Computed values

P63mc CdSe(10-10) on P21/c LaVO4(001), fit 2 / r2SCAN+rVV10 with HSE06 band edges / valence offset (film less substrate) 2.89 eV / conduction offset (film less substrate) -0.771 eV
Ca2La3Bi3 in P63/mcm / r2SCAN+rVV10 / shear modulus 25.9 GPa / Young's modulus 65.7 GPa / Poisson ratio 0.27 / density 7.06 g/cm³ / hydrostatic bulk modulus 46.6 GPa / universal anisotropy index 0.31
Mg2CoRuAs2 in Ibam / r2SCAN / magnetic moment 0.00 μB/atom
La4SnSe3 in I4/mmm / r2SCAN+rVV10 / volume 30.0 Å³/atom
Ba2IrO4 in I4/mmm, (101) surface, terminated by half a layer of O, with Ba beneath / r2SCAN / work function 2.41 eV
LaV3O9 in P21/m, positive charge carriers (holes) / r2SCAN+SOC (remark: The holes are so heavy that they may hop rather than move in bands, which the calculation assumes) / Seebeck coefficient at 900 K (doping 1e+18 per cm³) 822 μV/K / Seebeck coefficient at 900 K (doping 1e+19 per cm³) 624 μV/K / Seebeck coefficient at 900 K (doping 1e+20 per cm³) 425 μV/K / Seebeck coefficient at 900 K (doping 1e+21 per cm³) 225 μV/K
Zr4PdZn3 in P4/mmm / r2SCAN / formation energy -0.38 eV/atom
CrRhPdPt in P4mm / r2SCAN / nearest neighbours (Cr–Rh) 2.61 Å / nearest neighbours (Cr–Pt) 2.67 Å / nearest neighbours (Pd–Pd) 2.71 Å
AcFeN2 in P3121 / r2SCAN+rVV10 / surface energy of the lowest termination of the easiest face 1.38 J/m²
Fm-3m SrF2(111) on Pnma Ca2GeO4(101) / r2SCAN+rVV10 / work of separation 0.814 J/m² / shortest distance across 2.17 Å / interface dipole 1.42 eV
beryllium telluride in F-43m, Be vacancy defect (VBe) / HSE06 (remark: further charges may be stable) / transition level above valence band (-1/-2) 1.04 eV / transition level below conduction band (-1/-2) 1.66 eV
Pd3S4 in Fd-3m, Se-on-S substitution (SeS), 1 in every 32 substituted / AM05 (remark: doubtful: it includes the strain energy of another functional's geometry) / substitution energy 0.24 eV
BaCaMgAsP in Cmc21, As vacancy defect (VAs) / r2SCAN+rVV10 with HSE06 band edges (remark: further charges may be stable) / unpaired electrons (charge +2) 1 / unpaired electrons (charge +1) 0.00
amorphous C49H24Si17N10 at 1.893 g/cm³ / r2SCAN+rVV10 (remark: a learned potential made the glass) / Young's modulus 104.743 GPa / mean coordination 3.315 / mean bond length 1.654 Å / formation energy 0.050 eV/atom / pressure -1.289 GPa
ordered BaZr0.75Ti0.25O3 in I4mm, positive charge carriers (holes) / HSE06+SOC / highest power factor over relaxation time (300 K) 30 ×10¹⁰ W/(m K² s) / highest power factor over relaxation time (600 K) 54 ×10¹⁰ W/(m K² s) / highest power factor over relaxation time (900 K) 62 ×10¹⁰ W/(m K² s)
MnIr2Te6 in C2/m, (010) surface, ending in MnIr2Te6 over MnIr2Te6 / r2SCAN / tensile surface stress averaged over directions -0.2 N/m